monoclinic NiCoVO₅ (C2/c) by r²SCAN+U → cell volume V (32 atoms) 375.4 Å³, volume per atom 11.73 Å³
rhombohedral NaLiPbGeCl₆ (R3) by vdW-DF3-opt2 → cell volume V (hexagonal axes) 757.8 Å³, number of formula units Z 3
rhombohedral trisilver arsenate (R3c) by r2SCAN → cell volume V (hexagonal axes, 48 atoms) 694.3 Å³, volume per atom 14.46 Å³
wurtzite zinc monoselenide by PBE+D3(BJ) → cell volume V 91.49 Å³, number of atoms in the cell 4
ZrIrAl (P63/mmc) by r2SCAN → cell volume V 104.0 Å³, number of atoms in the cell 6
orthorhombic ordered PbTe₀.₇₅S₀.₂₅ (Cmmm) by PET-OMAD-S (machine-learned potential) → cell volume V (32 atoms) 935.7 Å³, volume per atom 29.24 Å³
Al2GaN2As (P3m1) by PBEsol → cell volume V 82.33 Å³, number of formula units Z 1
rhombohedral Na₆Ga₅As₅O₃ (R3m) by r2SCAN → cell volume V (hexagonal axes, Z = 3) 1081 Å³
cubic TaAg₃ (Fm-3m) by r²SCAN+SOC → cell volume V (Z = 4) 273.2 Å³
monoclinic Ni₃B₂ (C2/m) by MACE-MPA-0 (machine-learned potential) → cell volume V (Z = 2) 86.11 Å³
monoclinic HfTi₃O₈ (Cm) by GFN1-xTB (tight binding) → cell volume V 268.9 Å³, number of formula units Z 2
tetragonal LuFeNO (P4/mmm) by r²SCAN+rVV10 → cell volume V 46.78 Å³, number of atoms in the cell 4, volume per atom 11.70 Å³